First-principles data

## MoS2 on PbFI
r2SCAN+rVV10 with HSE06 band edges results
remark: this method failed a lab check: barrier for holes
VBM of the bottom layer relative to the top layer: -0.754 eV